Calculated properties

Formula & Space group & Method & Result \\
\hline
CaTiPt2Al & I-4m2 & GGA-PBEsol & ρλ figure of merit for basal-plane transport 12.32 10⁻¹⁶ Ω m²; out-of-plane (c-axis) ρλ product 21.27 10⁻¹⁶ Ω m²; νH 0.377; speed of sound (longitudinal, polycrystalline) 4.266 km/s; transverse acoustic velocity vT in polycrystalline form 1.896 km/s; Debye temperature from elastic constants 239.1 K \\
VNb3 intermetallic & #123 & r²SCAN & ρλ figure of merit for basal-plane transport 4.195 10⁻¹⁶ Ω m²; out-of-plane (c-axis) ρλ product 3.974 10⁻¹⁶ Ω m² \\